Computed values

Compound & Symmetry & Theory & ρ$_{calc}$ [g/cm³] & Mean nearest-neighbour (NN) spacing [angstrom] & a-axis lattice constant [angstrom] & Lattice parameter c [angstrom] & Lu-site bond length averaged over the 4 nearest neighbours [angstrom] \\
\hline
LuOBiS$_{2}$ & No. 129 & rev-vdW-DF2 & 7.353 & 2.460 & 3.868 & 14.01 & 2.218 \\